At the r2SCAN meta-GGA level, CuCd26Se26Br (F-43m) shows a volume of the unit cell (216 atoms) of 6188 Å³.
At the TPSS level, Nb2W3C2N3 (Pm) shows a unit-cell volume (Z = 1) of 106.5 Å³ and a volume per atom of 10.65 Å³.
At the DFT-LDA level, AlSiO3 (P-31m) shows a volume of the conventional unit cell of 106.2 Å³ and a number of formula units Z of 2.
At the DFT (PBEsol) level, Ga6P3As2Sb (P3m1) shows a unit-cell volume of 267.2 Å³, a number of formula units Z of 1 and a volume per atom of 22.27 Å³.
At the PET-OMat-S (machine-learned potential) level, Rb3AuC4N4 (R3c) shows a unit cell volume (hexagonal axes) of 1667 Å³ and a number of formula units Z of 6.
At the MS2 level, rock salt InN (Fm-3m) shows a unit cell volume (Z = 4) of 100.6 Å³ and a volume per atom of 12.57 Å³.
According to r2SCAN+U, Fe5Ag4O10 (P-1) has a unit cell volume (19 atoms) of 244.5 Å³ and a volume per atom of 12.87 Å³.
According to r2SCAN meta-GGA, Co2BeO4 (Imma) has a conventional cell volume (Z = 8) of 455.3 Å³ and a volume per atom of 8.130 Å³.
At the r2SCAN meta-GGA level, Co3RhO6 (R3) shows a unit cell volume (hexagonal axes) of 269.1 Å³ and a number of atoms in the cell of 30.
At the DFT (PBE) level, CrAuSe2 (P-3m1) shows a cell volume V (Z = 1) of 79.83 Å³.
According to r2SCAN meta-GGA, PtMg (P6_3/mmc) has a cell volume of 203.4 Å³ and a number of atoms in the cell of 12.
According to DFT (PBEsol), AlPtO4 (Cmmm) has a unit cell volume of 118.8 Å³, a number of atoms in the cell of 12 and a volume per atom of 9.899 Å³.
According to PET-OMAD-S (machine-learned potential), HfZr2Pt4As4 (I-42m) has a conventional cell volume of 449.7 Å³ and a number of atoms in the cell of 22.
At the r2SCAN meta-GGA level, LaPtNbO6 (P21/m) shows a cell volume of 464.4 Å³ and a number of formula units Z of 4.
According to DFT (PBEsol), TlAsS2 (P2_1/c) has a conventional cell volume of 798.4 Å³, a number of atoms in the cell of 32 and a volume per atom of 24.95 Å³.
According to PET-OMat-S (machine-learned potential), ScYO2S (P4mm) has a volume of the conventional unit cell of 86.40 Å³, a number of formula units Z of 1 and a volume per atom of 17.28 Å³.
At the r2SCAN meta-GGA level, TbNdS3 (Pnma) shows a conventional cell volume of 457.2 Å³ and a number of formula units Z of 4.
At the r2SCAN meta-GGA level, Mg3SrSiN4 (I4_1/a) shows a cell volume V of 1793 Å³ and a number of atoms in the cell of 144.
At the r2SCAN meta-GGA level, SnSiGe2 (P3m1) shows a conventional cell volume (12 atoms) of 299.3 Å³.
According to r2SCAN meta-GGA, Sn3AlBa (P3) has a cell volume of 2417 Å³, a number of formula units Z of 15 and a volume per atom of 32.23 Å³.
At the SevenNet-0 (machine-learned potential) level, PdGe2 (I4/mcm) shows a unit-cell volume of 207.2 Å³ and a number of atoms in the cell of 12.
At the rev-vdW-DF2 level, TiSn2Te6 (C2/m) shows a cell volume of 568.2 Å³ and a number of atoms in the cell of 18.
At the r2SCAN meta-GGA level, Bi2TeS2 (Pnma) shows a unit cell volume (Z = 4) of 588.4 Å³.
According to r2SCAN meta-GGA, cubic perovskite MoPbO3 has a unit-cell volume (Z = 1) of 64.50 Å³.
At the r2SCAN+rVV10 level, AlSnF5 (Imma) shows a unit cell volume (Z = 4) of 442.1 Å³.
According to r2SCAN meta-GGA, Zn3AsBr2Cl (Pm) has a unit cell volume (Z = 1) of 190.3 Å³.
According to r2SCAN+D4, AsTeI (Pnma) has a conventional cell volume of 387.1 Å³ and a number of atoms in the cell of 12.
At the DFT (PBE) level, Co5RhMn2B2 (P4/mbm) shows a volume of the conventional unit cell (20 atoms) of 213.6 Å³.
According to r2SCAN meta-GGA, Ag3PSe4 (Pmn2_1) has a conventional cell volume of 389.6 Å³ and a number of atoms in the cell of 16.
According to r2SCAN meta-GGA, Ba2C12HF (P3m1) has a unit cell volume (16 atoms) of 196.0 Å³ and a volume per atom of 12.25 Å³.
According to r2SCAN meta-GGA, Ag2Mg9Na (I4_1/amd) has a unit cell volume of 1111 Å³ and a number of atoms in the cell of 48.
At the PBE0 level, AlGaFe (I4mm) shows a cell volume V of 74.51 Å³ and a number of atoms in the cell of 6.